Calculated properties

Q: What does revPBE give for orthorhombic Ru2Si3?
A: The volume of the unit cell is 563.2 Å³, the number of formula units Z is 8 and the volume per atom is 14.08 Å³.